First-principles data

We ran OFR2 on ordered Ba1.5Sr1.5GeO [R-3m, rhombohedral] and found that its unit cell volume (hexagonal axes, 30 atoms) is 825.1 Å³.
We ran vdW-DF-cx on Pt2In3 [P-3m1, trigonal] and found that its cell volume V (Z = 1) is 99.75 Å³.
We ran PBEsol on Ba2SnPbO6 [Fm-3m] and found that its unit cell volume is 593.3 Å³ and its number of atoms in the cell is 40.
When GaAl2C [P3m1] is calculated with PBEsol, the conventional cell volume is 55.44 Å³ and the number of atoms in the cell is 4.